Calculated properties

| Crystal | Symmetry | Case | Method | Remark | Result |
|---|---|---|---|---|---|
| Pb2Cu3B4O11 | P2/c | - | r²SCAN+U | - | magnetic moment 0.05 μB/atom |
| Rb2GeS3 | C2/m | Al on Ge's site | r²SCAN+rVV10 with HSE06 band edges | - | number of unpaired electrons (q = +1) 0.00; number of unpaired electrons (q = 0) 1; number of unpaired electrons (q = -1) 0.00 |
| FeBO3 | Pnma | - | r²SCAN+U | - | iron 3d occupation number per atom 5.6; DOS-weighted average of E − E_VBM over occupied Fe 3d states -5.88 eV; boron 2p occupation number per atom 1.0; DOS-weighted average of E − E_VBM over occupied B 2p states -5.03 eV; oxygen 2p occupation number per atom 5.0; DOS-weighted average of E − E_VBM over occupied O 2p states -3.27 eV |
| La-Sc-Zr compound LaSc6Zr2 | P-6m2 | - | r2SCAN | - | spontaneous magnetization 0.17 T; spin polarization at the Fermi level -10 % |
| Hg3Zn2S4Te | R3m | - | r2SCAN | - | lowest zone-center optical phonon frequency (negative if imaginary) 18.62 1/cm |
| 1T-zirconium ditelluride | P-3m1 | uniaxially strained by -2% along [11-20] | r²SCAN+D3(BJ) | - | DOS within ~0.2 eV of EF 0.246 states/eV per atom; average Fermi velocity 4.252 10⁵ m/s; elastic strain energy 2.985 meV per atom; uniaxial stress σ (positive in tension) -1.511 GPa |
| thallium silver ruthenium bromide TlAg2RuBr8 | P2/m | - | r²SCAN+rVV10 | - | band center ε_4d − EF of occupied Ru states -2.31 eV; bromine 4p occupation number per atom 5.3; band center ε_4p − EF of occupied Br states -3.14 eV |
| potassium calcium chloride K2CaCl4 | C2/m | (010) plane strained biaxially by +2% | r2SCAN | without LO-TO splitting | highest optical phonon frequency at Γ 237 1/cm |
| Ca2Pt3PdZn4 | P-4m2 | Li substituting for Zn (site 2 of 3), 1 in 16 | r2SCAN | - | substitution energy E_sub 0.16 eV |
| lanthanum nickel antimonide LaNiSb | P63/mmc | - | r2SCAN | - | lanthanum electric field gradient (Vzz) -2.89 ×10²¹ V/m²; EFG asymmetry (La) 0.00; La quadrupolar coupling constant CQ (absolute value) 14.4 MHz; highest nuclear quadrupole resonance frequency of lanthanum 3.09 MHz; nickel electric field gradient (Vzz) 5.14 ×10²¹ V/m²; EFG asymmetry (Ni) 0.00 |
| lithium strontium silver oxide LiSr2AgO4 | P4/mmm | - | PBEsol | - | lowest zone-center optical phonon frequency (negative if imaginary) 98.65 1/cm |
| UOIBr2 | C2/m | - | r²SCAN+rVV10 shifted to the HSE06 gap | - | long-wavelength refractive index 2.30; high-frequency dielectric constant 5.29; index of refraction n for 589 nm light 2.68; birefringence in the long-wavelength limit 0.461; Δn(589 nm) 0.748; direct absorption edge (α = 1 μm⁻¹) 1.65 eV |
| K3HoP2O8 | P21/m | - | r2SCAN | - | C44 33.7 GPa; C55 33.9 GPa; C66 25.0 GPa; C15 2.4 GPa; C25 4.3 GPa; C35 5.5 GPa |
| PaIn2I4Cl2 | C2/m | - | r²SCAN+rVV10 | - | electron m* (∥ b) 2.8 m₀; effective electron mass at 9° to the [10−1] direction 6.4 m₀; effective electron mass at 29° to the [101] direction 14 m₀ |
| zirconium titanium tin antimonide Zr2Ti2SnSb | I4mm | - | r2SCAN | - | lowest zone-center optical phonon frequency (negative if imaginary) 90.78 1/cm |
| Ti4Ir5In | P4/mmm | - | r2SCAN | - | titanium 3d occupation number per atom 2.8; band center ε_3d − EF of occupied Ti states -3.23 eV; iridium 5d occupation number per atom 8.0; band center ε_5d − EF of occupied Ir states -3.68 eV; indium 5s occupation number per atom 1.1; band center ε_5s − EF of occupied In states -7.51 eV |